ZrTiGe (R3m, #160) | GGA-PBEsol | volume of the conventional unit cell (hexagonal axes, Z = 3) 176.6 Å³
YSc₄AlN₆ (C2, #5) | r2SCAN meta-GGA | volume of the conventional unit cell 275.9 Å³ | number of atoms in the cell 24